Simulation summary

With DFT (r2SCAN), we obtain for Fe<sub>2</sub>PtCu (space group P4/mmm, no. 123) an E above hull of 27 meV/atom, a cohesive energy E<sub>c</sub> of 4.89 eV atom⁻¹, an electronic density of states at the Fermi level N(E<sub>F</sub>) of 0.53 per eV per atom, a bare linear specific-heat coefficient γ<sub>b</sub> of 5.04 mJ/(mol K²), a volumetric mass density of 11.97 g/cm3 and an E<sub>form</sub> (SOC) of -0.161 eV atom⁻¹. With DFT (r2SCAN), we obtain for Mo<sub>5</sub>B<sub>2</sub>P (space group I4/mcm, no. 140) an isochoric molar heat capacity at 50 K of 28.0 J/(mol K), an isochoric molar heat capacity at 100 K of 83.2 J/(mol K), an isochoric molar heat capacity at 200 K of 140.8 J/(mol K), an isochoric molar heat capacity at 298 K of 166.4 J/(mol K), an isochoric molar heat capacity at 600 K of 189.6 J/(mol K) and an isochoric molar heat capacity at 1000 K of 196.0 J/(mol K). With r2SCAN+rVV10, we obtain for glassy 40.8Ta<sub>2</sub>O<sub>5</sub>·26.8SiO<sub>2</sub>·22.5TiO<sub>2</sub>·9.9HfO<sub>2</sub> (remark: a learned potential made the glass) a vibrational entropy S<sub>vib</sub> at 300 K of 2.27 k_B per atom and a zero-point energy of 77.7 meV/atom. With DFT (r2SCAN), we obtain for MnPd5As (space group P4/mmm) an E above hull of 0.0 meV/atom, a cohesive energy E<sub>c</sub> of 4.25 eV atom⁻¹, an electronic density of states at the Fermi level N(E<sub>F</sub>) of 0.24 per eV per atom, a bare linear specific-heat coefficient γ<sub>b</sub> of 4.06 mJ/(mol K²) and a volumetric mass density of 10.09 g/cm3. With DFT (r2SCAN), we obtain for scheelite-type sodium technetate(VII) (NaTcO4) a phonon contribution to the entropy (T = 50 K) of 15.6 J/(mol K), a phonon contribution to the entropy (T = 100 K) of 47.4 J/(mol K), a phonon contribution to the entropy (T = 200 K) of 103.2 J/(mol K), a phonon contribution to the entropy (T = 298 K) of 145.2 J/(mol K), a phonon contribution to the entropy (T = 600 K) of 232.8 J/(mol K) and a phonon contribution to the entropy (T = 1000 K) of 304.8 J/(mol K). With DFT (r2SCAN), we obtain for La6CoZnIn2 (space group R-3) an E above hull of 88 meV/atom, a cohesive energy E<sub>c</sub> of 3.76 eV atom⁻¹, an electronic density of states at the Fermi level N(E<sub>F</sub>) of 0.60 per eV per atom, a bare linear specific-heat coefficient γ<sub>b</sub> of 14.1 mJ/(mol K²) and a volumetric mass density of 6.77 g/cm3. With DFT (r2SCAN), we obtain for TaNbIn (space group I4mm, no. 107) an E above hull of 85 meV/atom, a cohesive energy E<sub>c</sub> of 5.59 eV atom⁻¹, an electronic density of states at the Fermi level N(E<sub>F</sub>) of 0.65 per eV per atom, a bare linear specific-heat coefficient γ<sub>b</sub> of 4.62 mJ/(mol K²), a volumetric mass density of 11.18 g/cm3 and an E<sub>form</sub> (SOC) of 0.003 eV atom⁻¹. With PBEsol+DMFT at 600 K with a fixed double counting, we obtain for NiPd<sub>2</sub> (space group P4/mmm, no. 123) a share of the density of states projected onto magnetic ions at the poorer gap edge in dynamical mean-field theory (0 if there is no gap or a wide band sets it) of 0.00 % and an electronic heat capacity coefficient by DMFT of 33.3 mJ/(mol K²). Calculations on Zr<sub>2</sub>Pd<sub>3</sub>Ga<sub>4</sub> (space group Cmce, no. 64) with DFT (r2SCAN) yield an E above hull of 37 meV/atom, a cohesive energy E<sub>c</sub> of 4.59 eV atom⁻¹, an electronic density of states at the Fermi level N(E<sub>F</sub>) of 0.58 per eV per atom, a bare linear specific-heat coefficient γ<sub>b</sub> of 12.42 mJ/(mol K²) and a volumetric mass density of 8.67 g/cm3. With DFT (r2SCAN), we obtain for Ta<sub>3</sub>AlB<sub>8</sub> (space group P6/mmm, no. 191) an E above hull of 87 meV/atom, a cohesive energy E<sub>c</sub> of 6.94 eV atom⁻¹, an electronic density of states at the Fermi level N(E<sub>F</sub>) of 0.23 per eV per atom, a bare linear specific-heat coefficient γ<sub>b</sub> of 6.6 mJ/(mol K²), a volumetric mass density of 10.09 g/cm3 and an E<sub>form</sub> (SOC) of -0.519 eV atom⁻¹. With DFT (r2SCAN), we obtain for Ca2BiZnO5 (space group Cmc21) an isochoric molar heat capacity at 50 K of 34.2 J/(mol K), an isochoric molar heat capacity at 100 K of 90.0 J/(mol K), an isochoric molar heat capacity at 200 K of 161.1 J/(mol K), an isochoric molar heat capacity at 298 K of 190.8 J/(mol K), an isochoric molar heat capacity at 600 K of 215.1 J/(mol K) and an isochoric molar heat capacity at 1000 K of 221.4 J/(mol K). With r2SCAN+rVV10, we obtain for glassy 68ZnO·20WO<sub>3</sub>·12GeO<sub>2</sub> (remark: a learned potential made the glass) a vibrational entropy S<sub>vib</sub> at 300 K of 2.71 k_B per atom and a zero-point energy of 66.1 meV/atom. Calculations on Y2Pd6Si (space group R-3m) with DFT (r2SCAN) yield an E above hull of 22 meV/atom, a cohesive energy E<sub>c</sub> of 5.09 eV atom⁻¹, an electronic density of states at the Fermi level N(E<sub>F</sub>) of 0.31 per eV per atom, a bare linear specific-heat coefficient γ<sub>b</sub> of 6.66 mJ/(mol K²) and a volumetric mass density of 8.93 g/cm3. With DFT (r2SCAN), we obtain for Sc<sub>4</sub>RhPd<sub>2</sub>Ga (space group R-3m, no. 166) an E above hull of 11 meV/atom, a cohesive energy E<sub>c</sub> of 4.96 eV atom⁻¹, an electronic density of states at the Fermi level N(E<sub>F</sub>) of 0.41 per eV per atom, a bare linear specific-heat coefficient γ<sub>b</sub> of 7.68 mJ/(mol K²) and a volumetric mass density of 6.59 g/cm3. Calculations on Ca<sub>2</sub>Fe<sub>2</sub>Ge<sub>2</sub>C (space group C2/m, no. 12) with DFT (r2SCAN) yield an E above hull of 103 meV/atom, a cohesive energy E<sub>c</sub> of 4.45 eV atom⁻¹, an electronic density of states at the Fermi level N(E<sub>F</sub>) of 0.21 per eV per atom, a bare linear specific-heat coefficient γ<sub>b</sub> of 3.43 mJ/(mol K²) and a volumetric mass density of 4.83 g/cm3. With DFT (r2SCAN), we obtain for Rh<sub>5</sub>Ge<sub>7</sub> (space group I4mm, no. 107) an E above hull of 69 meV/atom, a cohesive energy E<sub>c</sub> of 4.93 eV atom⁻¹, an electronic density of states at the Fermi level N(E<sub>F</sub>) of 0.44 per eV per atom, a bare linear specific-heat coefficient γ<sub>b</sub> of 12.5 mJ/(mol K²) and a volumetric mass density of 8.74 g/cm3.